Formula, Symmetry, Case, Functional, Remark, Result
KIBr6, P-1, -, RS-DDH, -, theoretical band gap Eg 3.3 eV
ScMgSb, P4/nmm, -, r²SCAN, -, spectral reflectance R(λ) at 450 nm 41 %; spectral reflectance R(λ) at 550 nm 47 %; spectral reflectance R(λ) at 633 nm 42 %; spectral reflectance R(λ) at 650 nm 41 %
Ba2HfS4, I4/mmm, biaxially strained by -0.75% in the (001) plane, HSE06, -, theoretical band gap Eg 1.4 eV
Y3Sc2, R-3m, -, r²SCAN, -, ρλ product along the least favorable axis 64.1 ×10⁻¹⁶ Ω m²
CdMg4O5, I-4m2, +6.75% shear strain between [001] and [100], TASK, -, theoretical lowest direct bandgap 3.309 eV
Sr3AlTi2O9, P-3m1, -, r²SCAN, -, T_MFA 67 K; TCW 67 K; magnon bandwidth 628 meV
Sc12HfAl3, P4/mmm, -, r²SCAN, -, zz component of the Hf electric-field-gradient tensor in its principal axis system -4.98 ×10²¹ V/m²; EFG asymmetry parameter η at the Hf site 0.00; size of the Hf NMR quadrupolar coupling CQ 406 MHz; frequency of the uppermost Hf NQR line 86.9 MHz
La3Pt7Si4, C2/m, -, r²SCAN, -, D(EF) with spin-orbit interaction 0.35 per eV per atom; cohesive energy with SOC 5.77 eV/atom
CoFe7, Fm-3m, -, MEAM (force field), -, volume per atom 12 Å³/atom
Ba2La4Sb3N2, I4/mmm, -, r2SCAN+rVV10, -, ωp 1.71 eV; root-mean-square Fermi velocity 3.54 ×10⁵ m/s; product of resistivity and mean free path 63.1 ×10⁻¹⁶ Ω m²; min. plasma freq. 0.39 eV; largest principal value of ωp 2.08 eV; resistivity–mean free path product along the best axis 43.1 ×10⁻¹⁶ Ω m²
FeI2F2, Cmmm, -, r2SCAN+U+rVV10, -, zz component of the Fe electric-field-gradient tensor in its principal axis system -15.8 ×10²¹ V/m²; EFG asymmetry parameter η at the Fe site 0.01; zz component of the I electric-field-gradient tensor in its principal axis system 43.9 ×10²¹ V/m²; EFG asymmetry parameter η at the I site 0.09; size of the I NMR quadrupolar coupling CQ 730 MHz; frequency of the uppermost I NQR line 218 MHz
C10H11ClO2, P-1, -, r2SCAN+rVV10, -, E_hull 192 meV/atom; cohesive energy 4.80 eV/atom; D_calc 1.50 g/cm3
ScMgZn, P63/mmc, -, r²SCAN, -, interband contribution to ε2 at 3 eV 9.9; interband contribution to ε2 at 5 eV 8.5
Tl2NiCl5, P4/mmm, -, HSE06, -, highest Ni on-site moment magnitude within atom-centered spheres 1.01 Bohr magnetons
TaWS3Se, Pm, "two-dimensional crystal, thickness of 2 layers", vdW-DF2, doubtful, vacuum work function 5.9 eV
Yb2FeH6, Fm-3m, -, PET-OMat-S (machine-learned potential), -, enthalpy of formation -0.5 eV/atom